DFT results

Formula, Space group, System, Method, Remark, Result
Ni2NbBO6, "Pnma, no. 62", temperature: 600 K, r2SCAN+U, -, lattice thermal conductivity (a) 4.6 W/(m K); lattice thermal conductivity (b) 4.4 W/(m K); lattice thermal conductivity (c) 5.0 W/(m K)
KGaOS, "Pmm2, no. 25", at the lattice parameters of KGaOSe, GGA-PBEsol, -, density of states within about 0.2 eV of the Fermi level 0.138 states/eV per atom
Ga3Al2N2P3(010), "Cm, no. 8", t_film = 5.3 Å, HISS, -, surface electron affinity 4.3 eV
CuAl2AsSe2, "I-4m2, no. 119", free carriers (electrons), HSE06 with spin–orbit coupling, -, Seebeck coefficient at 600 K (doping 1e+18 per cm³) -410 μV/K; Seebeck coefficient at 600 K (doping 1e+19 per cm³) -224 μV/K; Seebeck coefficient at 600 K (doping 1e+20 per cm³) -107 μV/K
Sr4TeS3, R-3m, -, r2SCAN+rVV10, -, mean Bader charge (Sr) 1.51 e; mean Bader charge (Te) -1.44 e; mean Bader charge (S) -1.53 e
FePd3Al4, "P4/mmm, no. 123", -, r²SCAN, "The state that began with all its spins parallel has lost its moments, and lies 100 meV per spin above this order in r2SCAN, which is far less than parallel spins do in the model. So its spins don't follow the model, and none of these values can be relied on", mean field temperature 777 K; Curie Weiss temperature -1130 K
Mo3S5Te, -, ultrathin sheet, HSEsol, doubtful, electron affinity 3.3 eV
Rb6Ba2Pd, "P-3m1, no. 164", -, r2SCAN+rVV10, -, "spin polarisation of the current, negative for the minority spin 0.00 %; root-mean-square Fermi velocity 6.18 10⁵ m/s; lowest plasma frequency of any direction 2.53 eV; resistivity times mean free path 30.7 10⁻¹⁶ Ω m²; resistivity times mean free path, along the best axis 26.1 10⁻¹⁶ Ω m²; resistivity times mean free path, along the worst axis 47.0 10⁻¹⁶ Ω m²"
AuO, "C2/m, no. 12", -, r2SCAN+rVV10, -, nearest neighbours (Au–O) 2.02 Å
SrCaPt2Zn, "Imm2, no. 44", -, r²SCAN, -, shear modulus 34.5 GPa; Young's modulus 90.5 GPa; Poisson ratio 0.31; density 8.75 g/cm³; hydrostatic bulk modulus 78.0 GPa; universal anisotropy index 0.35
Nb5Te4, "I4/m, no. 87", [001]–[100] shear strain: +3.38%, BEEF-vdW, -, density of states within about 0.2 eV of the Fermi level 0.632 states/eV per atom
Ta6TiRu, "I4/mmm, no. 139", -, GGA-PBEsol, -, density of states within about 0.2 eV of the Fermi level 1.023 states/eV per atom
YNb2Mn9, C2/m, -, r²SCAN, -, plasma frequency 0.98 eV; rms Fermi velocity 1.13 ×10⁵ m/s; resistivity times mean free path 63.8 ×10⁻¹⁶ Ω m²; lowest plasma frequency 0.78 eV; highest plasma frequency 1.08 eV; resistivity times mean free path along best axis 52.5 ×10⁻¹⁶ Ω m²
LaIr2B2C, "I4/mmm, no. 139", -, MACE-MPA-0 (machine-learned potential), -, energy of formation -0.6 eV/atom
Sn2TaNbO7, Cm, +3% uniaxial strain along [001], GGA-PBEsol, -, "energy relative to the unstrained cell 3.159 meV/atom; uniaxial stress, positive in tension 2.336 GPa"
Ba3Au4, "Immm, no. 71", -, r²SCAN, -, elastic constant (C44) 15.5 GPa; elastic constant (C55) 12.0 GPa; elastic constant (C66) 22.3 GPa
Na2CaCeTe4, "P2/m, no. 10", -, HSE, -, computed band gap 1.2 eV
Mg5Ag3, "I4/mmm, no. 139", -, r²SCAN, -, states at the Fermi level 0.24 per eV per atom
BaSrCa5, "C2/c, no. 15", -, r²SCAN, -, quadrupole coupling size (Sr) 6.28 MHz; highest NQR line (Sr) 1.03 MHz
In5N2As3, Cm, "Si substituting for N, 1 in 6", r2SCAN+SOC, doubtful: it includes the strain energy of another functional's geometry, substitution energy 0.7 eV
Cs2(SeH)I, "P21/m, no. 11", -, r2SCAN+rVV10, -, electron mass (along c) 0.22 m_e; electron mass (along b) 0.85 m_e; electron mass (normal to the bc plane) 0.92 m_e
chalcopyrite silver indium sulfide, "I-42d, no. 122", -, r²SCAN, -, "rms displacement at 298 K (Ag, c) 0.191 Å; rms displacement at 298 K (Ag, perpendicular to c) 0.183 Å; rms displacement at 298 K (In, c) 0.119 Å; rms displacement at 298 K (In, perpendicular to c) 0.124 Å; rms displacement at 298 K (S, c) 0.134 Å; rms displacement at 298 K (S, perpendicular to c) 0.126 Å"
Y3AlSe6, "Cmc21, no. 36", -, r2SCAN+rVV10 shifted to the HSE06 gap, -, refractive index at 589 nm (along a) 2.78; refractive index at 589 nm (along b) 2.69; refractive index at 589 nm (along c) 2.73
ZnGa4As4S, R3m, at 300 K, r²SCAN, -, frequency below which heat is carried (50%) 49 cm-1; frequency below which heat is carried (90%) 110 cm-1